| Crystal | Symmetry | System | Method | Result |
|---|---|---|---|---|
| orthorhombic Al₅PdIrSr | Imm2, no. 44 | - | DFT-r2SCAN | N(E_F) 0.40 per eV per atom |
| hexagonal Pt₆MnTi | P6₃/mmc, no. 194 | - | DFT-r2SCAN | EFG tensor eigenvalue V_zz for Ti -1.07 ×10²¹ V/m²; η of the EFG at Ti 0.04; size of the Ti NMR quadrupolar coupling C_Q 6.41 MHz; maximum titanium nuclear quadrupole resonance (NQR) frequency 1.37 MHz; EFG tensor eigenvalue V_zz for Mn 0.11 ×10²¹ V/m² |
| tetragonal Rh₉VNb₂ | P4/mmm, no. 123 | - | DFT-r2SCAN | mean Nb Bader volume 11.9 Å^3; mean V Bader volume 9.2 Å^3; mean Rh Bader volume 15.2 Å^3 |
| orthorhombic Ca₂Si₃ | Cmcm, no. 63 | (1 3 1) facet | DFT-r2SCAN | work function 3.61 eV |
| Sr2IrGa7 | P-4m2 | - | DFT-r2SCAN | spectral reflectance R(λ) at 450 nm 56 %; spectral reflectance R(λ) at 550 nm 61 %; spectral reflectance R(λ) at 633 nm 59 %; spectral reflectance R(λ) at 650 nm 58 % |
| rhombohedral Cd₂AuCs | R3m, no. 160 | - | DFT-HSE06 | theoretical band-gap energy 0.00 eV |
| rhombohedral HfBiCa₂O₆ | R3, no. 146 | - | DFT-r2SCAN | O 2p electron count per atom (filled states) 5.1; centre of gravity of the occupied O 2p states with respect to the top of the valence band -2.93 eV |
| orthorhombic CuRa₂O₃ | Immm, no. 71 | - | r2SCAN shifted to the HSE06 gap | static refractive index n(0) 2.29; optical permittivity ε_opt 5.24; real refractive index (589 nm) 2.58; zero-frequency electronic birefringence Δn(0) 0.800; birefringence at 589 nm 1.378; photon energy at which the direct absorption coefficient reaches 1 μm⁻¹ 2.92 eV |
| Ti3Fe2Al3 | P-62m | - | r2SCAN+SOC | Fe orbital moment for magnetization along the c axis 0.046 μB; local orbital moment on Ti for spin quantisation along the a axis -0.010 μB; local orbital moment on Fe for spin quantisation along the a axis 0.048 μB |
| rhombohedral BCAO | R-3, no. 148 | for T = 300 K | r2SCAN+U | κ_L 3.0 W/(m K); monoisotopic lattice thermal conductivity 3.0 W/(m K); κ_ph with boundary scattering for 100 nm grains 2.4 W/(m K); lattice heat diffusivity 1.3 mm²/s; C_V per unit volume 2.38 MJ/(m³ K); specific-heat-weighted anharmonic phonon linewidth in percent of frequency 2.5 |
| cubic GaRh₂Mg | Fm-3m, no. 225 | - | DFT-r2SCAN | ε_2 at 3 eV excluding the intraband (Drude) term 12; ε_2 at 5 eV excluding the intraband (Drude) term 4.1 |
| Sb(0001)/Ti-terminated Ti₃SiC₂(0001) stack | - | - | r2SCAN+rVV10 | interface separation energy 2.10 J/m^2; θ_c 0 degrees; interfacial separation 2.35 angstrom |
| SrThBr6 | R-3 | +2% biaxial strain in the (0001) plane, other dimensions held | DFT-PBEsol | ε(0) 7.7 |
| monoclinic Ce₃AsS₅Cl₂ | Cc, no. 9 | - | DFT-r2SCAN | mean Ce Bader volume 19.9 Å^3; mean As Bader volume 18.2 Å^3; mean S Bader volume 26.9 Å^3; mean Cl Bader volume 28.9 Å^3 |
| anhydrous carnotite (VUKO₆) | - | - | DFT-r2SCAN | formation energy -2.92 eV/atom |
| film of Ti₃Ir on 3C-SiC(001) | - | - | DFT-r2SCAN | interfacial energy 1.37 J/m^2 |